First-principles data

## P-3m1 SnSe2(0001)/Fm-3m RbCl(100)
r2SCAN+rVV10 with HSE06 band edges results
VBO (SnSe2 − RbCl): 0.70 eV
CBO (SnSe2 − RbCl): -4.32 eV

## Pnma SrIn2O4(100) on R-3m Al4C3(0001)
r2SCAN+rVV10 with HSE06 band edges results
VBO (SrIn2O4 − Al4C3): -2.02 eV
CBO (SrIn2O4 − Al4C3): -0.68 eV

## Fm-3m SrS(100) on Cmc21 Al4CO4(010)
r2SCAN+rVV10 with HSE06 band edges results
VBO (SrS − Al4CO4): 1.99 eV
CBO (SrS − Al4CO4): 0.202 eV

## Fd-3m Si(100) on Cc Cu2SiS3(010)
r2SCAN+rVV10 with HSE06 band edges results
VBO (Si − Cu2SiS3): 0.63 eV
CBO (Si − Cu2SiS3): -0.76 eV

## Fm-3m CaF2(110) on Pnma CaTiO3(001)
r2SCAN+rVV10 with HSE06 band edges results
VBO (CaF2 − CaTiO3): -2.15 eV
CBO (CaF2 − CaTiO3): 3.42 eV

## R-3m KLaTe2(10-14)/Pbcn AlTaO4(010)
r2SCAN+rVV10 with HSE06 band edges results
VBO (KLaTe2 − AlTaO4): 2.84 eV
CBO (KLaTe2 − AlTaO4): -0.18 eV

## Fm-3m NiO(100)/I4/mcm RbN3(112)
r2SCAN+rVV10 with HSE06 band edges results
VBO (NiO − RbN3): 0.95 eV
CBO (NiO − RbN3): 0.02 eV

## I4/mmm SnF4(001)/P42/nmc HfO2(001)
r2SCAN+rVV10 with HSE06 band edges results
VBO (SnF4 − HfO2): -1.73 eV
CBO (SnF4 − HfO2): -2.49 eV